Computed values

| formula | symmetry | system | theory | remark | result | experiment |
|---|---|---|---|---|---|---|
| columbite-type zinc metavanadate | - | - | r2SCAN+rVV10 | - | calculated density 4.90 g cm⁻³; energy relative to competing phases -19 meV/atom; cohesive energy 5.56 eV atom⁻¹ | ZnV2O6 (C2): density = 4350 kg/m³ |
| tetragonal K4ThMo4O16 (001) surface | I4_1/a, #88 | terminated by 2 O over 2 O and 4 O, from the bulk band edges | r2SCAN | - | surface ionization energy 7.66 eV | - |
| MgZrRuCu | P4mm | - | r2SCAN | - | intrinsic resistivity at 300 K 26.0 μΩ-cm | - |
| monoclinic MnPO4·H2O | C2/c, #15 | - | HSE06 | - | calculated band gap E_g 3.83 eV | - |
| Ti2MoAl | - | (110) slab, thickness of about 14 Å, with substitution of the outermost Ti by Ta | HSEsol | - | workfunction 5.12 eV | - |
| trigonal SrRuOsO6 (11-20) surface | P312, #149 | 10.5 Å thick film | HSE06 | doubtful | surface electron affinity χ 4.03 eV | - |
| MoTeS on Mo0.75W0.25Te2 | - | - | HSE06 with r2SCAN's spin-orbit shift | - | calculated E_g(Mo0.75W0.25Te2) 1.328 eV; calculated E_g(MoTeS) 1.490 eV | - |
| orthorhombic NbRuP (001) surface | Pnma, #62 | 14.3 Å thick film | BEEF-vdW | - | density of states N(E) averaged over approximately E_F ± 0.2 eV 0.608 states/eV per atom | - |
| triclinic CsPuHCl6 | P1, #1 | - | r2SCAN+U | - | valence band edge splitting ΔE_v between spin channels 0.26 eV; spin splitting between the conduction band edges 1.03 eV | - |
| I4/mmm OsAl2(001) on Fm-3m LiF(100) | - | - | r2SCAN+rVV10 | - | work of separation W_sep 0.299 J/m^2; minimum interfacial distance 3.02 Å; interface dipole potential step ΔV 0.631 eV | - |
| orthorhombic Cd2SnZnO4 | Imm2, #44 | - | r2SCAN | - | formation energy from the elements -1.10 eV atom⁻¹ | - |
| tetragonal Ti2FeIr2NiAl2 | P-4m2, #115 | - | r2SCAN | - | calculated density 10.11 g cm⁻³; mean nearest-neighbor separation 2.581 Å; length of lattice vector a 4.217 Å; unit cell dimension c 5.989 Å; average Ni-site bond length (14 nearest neighbors) 2.757 Å | - |
| tetragonal CoPdSi | P4/nmm, #129 | Al_Si, 1/8 substitution | HSE06 | - | density of states N(E) averaged over approximately E_F ± 0.4 eV 0.193 states/eV per atom; near-E_F spin polarization -47.97 %; total magnetic moment per cell 8.164 μ_B; largest local spin magnetic moment μ_spin 1.533 μ_B | - |
| tetragonal RhSn2 | I4/mcm, #140 | biaxially strained by -1% in the (110) plane | PBEsol | - | density of states N(E) averaged over approximately E_F ± 0.2 eV 0.387 states/eV per atom; strain-induced change in total energy 3.143 meV/atom; mean in-plane stress (negative in compression) -2.393 GPa | - |
| Li3Ag4AuSi4P8 | P2 | temperature: 300 | Boltzmann equation in r2SCAN | - | r2SCAN Boltzmann-equation mean phonon linewidth relative to frequency at 300 K 9.40 % | - |
| Mo2N3 | Cm | (010) surface, 4.3 Å film | vdW-DF2 | doubtful: it includes the strain energy of another functional's geometry | γ_surf 2.06 J/m^2 | - |
| cubic Fr2NaGdI6 | Fm-3m, #225 | - | r2SCAN+rVV10 | - | atomic volume 45.2 Å3/atom | - |
| α-quartz silica | P3_221, #154 | K_i-Al_Si associate | PBE0 | - | trap level E_t − E_v (+/0) 0.94 eV | - |
| orthorhombic disulfur dichloride | Fdd2, #43 | - | r2SCAN+rVV10 | - | K/μ 1.83; compressional wave velocity 2.84 km s⁻¹; sound velocity v_T (shear mode) 1.60 km s⁻¹; average elastic wave velocity v_m 1.78 km s⁻¹; T_Debye 178 K; κ_ph,min 0.38 W m-1 K-1 | - |
| orthorhombic Mg5PdAg6 | Immm, #71 | - | r2SCAN | - | 4d orbital population per Pd atom (occupied states) 9.6; mean energy of the filled palladium 4d states measured from the Fermi level -2.52 eV; 4d orbital population per Ag atom (occupied states) 9.9; mean energy of the filled silver 4d states measured from the Fermi level -5.30 eV | - |
| orthorhombic W3VCN | Imm2, #44 | biaxially strained by +3% in the (010) plane | PET-MAD-S 1.6 (machine-learned potential) | - | atomic volume 12.2 Å3/atom | - |
| cubic K6MgCl8 | Fm-3m, #225 | - | diffusion Monte Carlo on cohesion (with LDA's fixed nodes) | - | DMC cohesive energy 3.44 eV atom⁻¹ | - |
| orthorhombic BaWO3F2 | Ama2, #40 | - | HSE06 | - | calculated direct band gap 5.58 eV; calculated band gap in the presence of spin-orbit coupling 5.37 eV; calculated density 5.74 g cm⁻³; energy relative to competing phases 30 meV/atom | - |
| monoclinic AgMgNiCl6 | C2/c, #15 | - | HSE06 | - | size of the largest magnetic moment inside any nickel atomic sphere 1.64 μ_B; size of the largest magnetic moment inside any silver atomic sphere 0.39 μ_B | - |